Simulation summary

We ran PBE0-1/3+SOC on MgBe2SeS2 [Cc] (uniaxial [001] strain of +2.4%) and found that its calculated minimum direct band gap is 5.246 eV, its strain-induced change in total energy is 3.320 meV/atom and its uniaxial tensile stress (negative in compression) is 2.517 GPa.